First-principles data

Q: What does PET-OMAD-S (machine-learned potential) give for antifluorite Li2S [Fm-3m]?
A: The isotropic average of the lattice thermal conductivity tensor at 300 K is 11.90 W/m-K and the Tr(κL)/3 at 300 K with zero isotopic mass variance is 12.36 W/m-K.

Q: What does HSE06 give for trigonal Rb5Ag3Cr4O16 [P-3m1]?
A: The computed bandgap energy is 3.6 eV.